Simulation summary

At the PBE0 level, a V(In)-Al(Zn) pair in IGZO (P2/m, #10) (an ordered alloy) (remark: Al_Zn–v_In(+1) can rearrange into a lower defect; the host may rearrange around Al_Zn–v_In(+1); Al_Zn–v_In can rearrange into a lower defect) shows a transition level above valence band (+1/-1) of 1.49 eV.